DFT results

According to HSE, TlBF4 in I4_1/amd has a calculated least direct gap of 7.15 eV.